{"formula": "CaMgPd", "sg": "Pnma", "xc": "r2SCAN", "total magnetic moment [μB per formula unit]": 0.00}
{"formula": "MoIrPtAl7", "sg": "I4mm", "xc": "r2SCAN", "magnetic moment [μB/formula unit]": 1.04}
{"formula": "MgOsB4", "sg": "Pbam", "xc": "r2SCAN", "net magnetic moment [μB/formula unit]": 0.00}
{"formula": "NaMnF5", "sg": "C2/m", "xc": "r2SCAN", "total magnetic moment [μB per formula unit]": 0.00}
{"formula": "YbNiRhAs2", "sg": "P4/nmm", "xc": "r2SCAN", "net moment per formula unit [μB]": 0.00}
{"formula": "Mg3NiIr2", "sg": "Cmmm", "xc": "r2SCAN", "total spin moment [μB per formula unit]": 0.00}
{"formula": "MnCoPd2", "sg": "Pmmm", "xc": "PBE", "remark": "another spin order may be lower", "total spin moment [μB per formula unit]": 6.41}
{"formula": "Na11Ni4Ga2Al", "sg": "P-4m2", "xc": "r2SCAN+rVV10", "magnetic moment [μB/formula unit]": 0.00}
{"formula": "FeF2", "sg": "P4_2/mnm", "xc": "PBEsol", "remark": "not the ground state", "total magnetic moment [μB per formula unit]": 4.00}
{"formula": "ZrNbSe4", "sg": "P2/m", "xc": "r2SCAN+rVV10", "magnetic moment [μB per formula unit]": 0.00}
{"formula": "PbOsCl6", "sg": "R-3", "xc": "r2SCAN+rVV10", "total magnetic moment per formula unit [μB]": 0.00}
{"formula": "RbRh2Sb2", "sg": "I4/mmm", "xc": "r2SCAN+rVV10", "magnetic moment [μB/formula unit]": 0.00}
{"formula": "NbNiBe2", "sg": "R-3m", "xc": "r2SCAN", "magnetic moment [μB per formula unit]": 0.00}
{"formula": "KMn2Cl7", "sg": "Cmmm", "xc": "r2SCAN+rVV10", "remark": "not the ground state", "total spin moment per formula unit [μB]": 8.0}
{"formula": "CrFe2Pd", "sg": "Fm-3m", "xc": "PBEsol+SOC", "remark": "not the ground state; doubtful", "magnetic moment per formula unit [μB]": 3.10}
{"formula": "NdMg5Cu2", "sg": "Cmcm", "xc": "r2SCAN", "remark": "4f moments left out", "total spin moment [μB per formula unit]": 0.00}
{"formula": "SrAlH5", "sg": "P2_12_12_1", "xc": "r2SCAN+rVV10", "net moment [μB/formula unit]": 0.00}
{"formula": "OsBe", "sg": "Pm-3m", "xc": "r2SCAN", "net magnetic moment [μB/formula unit]": 0.00}
{"formula": "SrSc7Cr8Te8O48", "sg": "P-1", "xc": "r2SCAN+U", "remark": "the magnetic order is undecided", "net moment [μB/formula unit]": 0.00}
{"formula": "LaCo8Si5", "sg": "I4/mcm", "xc": "r2SCAN", "net magnetic moment [μB/formula unit]": 9.04}
{"formula": "NaMgB4", "sg": "P6/mmm", "xc": "r2SCAN", "net magnetic moment [μB/formula unit]": 0.00}
{"formula": "Cu2HgSe2S", "sg": "Cmc2_1", "xc": "r2SCAN", "net moment [μB/formula unit]": 0.00}
{"formula": "MnAu6Zn", "sg": "C2/m", "xc": "WC", "remark": "other calculations of this phase find no net moment", "net moment per formula unit [μB]": 4.17}
{"formula": "CoAu2AlO4", "sg": "R-3m", "xc": "r2SCAN", "total magnetic moment [μB per formula unit]": 0.00}